First-principles data

## terlinguaite (Hg2OCl)
r²SCAN+rVV10 results
Hg 5d orbital occupancy per atom: 9.8
occupied Hg 5d band centre relative to the VBM: -5.64 eV
O 2p orbital occupancy per atom: 5.1
occupied O 2p band centre relative to the VBM: -2.65 eV
Cl 3p orbital occupancy per atom: 5.7
occupied Cl 3p band centre relative to the VBM: -2.19 eV

## Nd2Ru3Ge5 (space group No. 72)
r2SCAN meta-GGA results
E_form: -0.7 eV/atom

## KMoSbO5 (space group P21/c)
r2SCAN meta-GGA results
Bader volume averaged over K sites: 19.5 Å^3
Bader volume averaged over Mo sites: 11.4 Å^3
Bader volume averaged over Sb sites: 22.4 Å^3
Bader volume averaged over O sites: 17.6 Å^3

## Si(NH3)2F4 (space group P21/c)
r²SCAN+rVV10 results
Pugh's ductility index (B/G): 2.34
v_l: 3.72 km s⁻¹
S-wave velocity V_S: 1.94 km s⁻¹
Debye velocity: 2.17 km s⁻¹
Debye temperature (Θ_D): 316 K
lower limit of lattice thermal conductivity: 1.0 W/mK

## MgNbOsGa (space group No. 216)
DFT-LDA results
min. optical phonon freq. at Γ (imag. as negative): 165.9 cm-1

## Mg8PdPt2 (space group No. 71)
r2SCAN meta-GGA results
plasma frequency: 5.30 eV
RMS Fermi velocity: 7.94 ×10⁵ m/s
ρλ: 14.6 ×10⁻¹⁶ Ω m²
ħω_p,min: 3.86 eV
maximum plasma frequency: 6.19 eV
best-axis ρλ: 11.4 ×10⁻¹⁶ Ω m²

## LiCaBiF6 (space group No. 163)
r²SCAN shifted to the HSE06 gap+SOC results
real part of the refractive index at 589 nm with the electric field perpendicular to c: 1.63
refractive index n in the crystallographic c direction at λ = 589 nm: 1.62

## LaMgRh4 (space group No. 216)
r2SCAN meta-GGA results
spectral reflectance R(λ) at 450 nm: 58 %
spectral reflectance R(λ) at 550 nm: 60 %
spectral reflectance R(λ) at 633 nm: 64 %
spectral reflectance R(λ) at 650 nm: 63 %